Simulation summary

KGaTe2 (I4/mcm, #140)
functional: HISS
remark: without LO-TO splitting
highest-frequency Γ mode without LO–TO splitting: 239 cm-1

zinc pyrosulfate (ZnS2O7) (P-1, #2)
functional: r²SCAN
G: 20.9 GPa
Young's modulus: 51.8 GPa
Poisson's coefficient ν: 0.24
ρ_calc: 3.03 g/cc
bulk modulus (K): 26.1 GPa
A^U: 1.6

LiMgCu12Al2 (Imm2), -0.8% biaxial strain in the (010) plane
functional: GGA-PBEsol
density of states within about 0.4 eV of the Fermi energy: 0.268 states/eV per atom
elastic strain energy: 1.448 meV/atom
mean in-plane stress σ_∥ (positive = tensile): -2.361 GPa

CuNbO3F (P-1, #2), bands: r2scan, kelvin: 600
functional: r2SCAN+DMFT on the frontier bands at 600 K, paramagnetic
band gap in the paramagnetic state (frontier-band DMFT): 3.6 eV
single-axis long-lived local moment of the paramagnetic phase with the frontier bands treated in DMFT: 1 μ_B

CeSbOS2 (P21/m)
functional: r2SCAN+rVV10
Ce 5d PDOS at E_F (states/eV/Ce atom): 0.047
Ce 4f PDOS at E_F (states/eV/Ce atom): 2.94
Sb 5s PDOS at E_F (states/eV/Sb atom): 0.012
Sb 5p PDOS at E_F (states/eV/Sb atom): 0.18
O 2p PDOS at E_F (states/eV/O atom): 0.033
S 3p PDOS at E_F (states/eV/S atom): 0.032

Ti3Te4 (C2/m, #12), dilute Al dopant
functional: r2SCAN+rVV10
remark: it replaces Ti
ΔH_soln (at solute saturation): 0.56 eV
volume change: 1.5 Å³ per solute atom

Mg2ScCr3Se8 (R-3m)
functional: r²SCAN
formation energy per atom: -1.21 eV atom⁻¹

HfZr2Sn4Sb2 (C2, #5)
functional: r²SCAN
ρλ along the worst axis: 25.7 ×10⁻¹⁶ Ω m²

Nb2Au (I4/mmm, #139)
functional: r²SCAN
ε_2 at 3 eV excluding the intraband (Drude) term: 16
ε_2 at 5 eV excluding the intraband (Drude) term: 10

yttrium zirconate (Y2Zr2O7) (C2/m, #12)
functional: r²SCAN
EFG tensor eigenvalue V_zz for Y: -7.42 ×10²¹ V/m²
electric field gradient asymmetry η at the yttrium nucleus: 0.31
EFG tensor eigenvalue V_zz for Zr: -4.06 ×10²¹ V/m²
electric field gradient asymmetry η at the zirconium nucleus: 0.81
Zr quadrupolar coupling magnitude: 17.3 MHz
highest ν_NQR(Zr): 4.71 MHz

Ca4MnN4 (Pnma)
functional: r²SCAN
bulk/shear modulus ratio: 1.74
speed of sound (longitudinal): 6.37 km s⁻¹
v_t: 3.64 km s⁻¹
mean sound velocity v_m: 4.04 km s⁻¹
Debye temperature θ_D: 475 K
κ_ph,min: 1.2 W/mK

LiAlP2S6 (C2/c, #15), conduction-band electrons
functional: r2SCAN + spin-orbit coupling
absolute Seebeck coefficient S(T = 300 K) at doping level N = 1e+18 cm⁻³: -624 μV K⁻¹
absolute Seebeck coefficient S(T = 300 K) at doping level N = 1e+19 cm⁻³: -426 μV K⁻¹
absolute Seebeck coefficient S(T = 300 K) at doping level N = 1e+20 cm⁻³: -229 μV K⁻¹
absolute Seebeck coefficient S(T = 300 K) at doping level N = 1e+21 cm⁻³: -54 μV K⁻¹